Simulation summary

Compound & Space group & measured & Theory & Remark & Result \\
\hline
tetragonal AgAl5S8 & P-4, no. 81 & Ag0.5Al2.5S4 (alloy, spinel, Fd-3m): density 3.26 g/cm³ (X-ray density) & DFT (r2SCAN) & - & mass density 2.78 g/cc; energy above the convex hull of competing phases 28 meV atom⁻¹; cohesive energy per atom 4.30 eV per atom \\
orthorhombic BiGaO2 & Pna21, no. 33 & - & r2SCAN+rVV10 & - & mass density 8.04 g/cc; energy above the convex hull of competing phases 368 meV atom⁻¹; cohesive energy per atom 4.08 eV per atom; DOS at E_F 0.28 per eV per atom \\
monoclinic Li13Ni6Ge5O21F3 & Cm, no. 8 & - & DFT (r2SCAN) & - & mass density 4.82 g/cc; energy above the convex hull of competing phases 26 meV atom⁻¹ \\
alpha-MnMoO4 & C2/m, no. 12 & density 4.02 g/cm³ (α) & DFT (r2SCAN) & - & mass density 4.21 g/cc; energy above the convex hull of competing phases 23 meV atom⁻¹; cohesive energy per atom 5.51 eV per atom \\
orthorhombic Ti5B6 & Cmmm, no. 65 & - & DFT (r2SCAN) & - & mass density 4.59 g/cc; energy above the convex hull of competing phases 3 meV atom⁻¹; cohesive energy per atom 6.44 eV per atom; DOS at E_F 0.36 per eV per atom \\
amorphous Si79B13Al8 oxide & - & - & r2SCAN+rVV10 & a learned potential made the glass & ρ 2.217 g/cc; elastic modulus 61.788 GPa; average cation coordination 3.875; avg. bond length 1.603 Å; formation energy -2.931 eV per atom \\
monoclinic Hg2Se5 & C2, no. 5 & - & r2SCAN+rVV10 & - & mass density 7.15 g/cc; energy above the convex hull of competing phases 40 meV atom⁻¹; cohesive energy per atom 2.25 eV per atom \\
CoRh2Te6 & C2/m & - & r2SCAN+rVV10 & - & mass density 8.12 g/cc; cohesive energy per atom 3.88 eV per atom; DOS at E_F 0.221 per eV per atom \\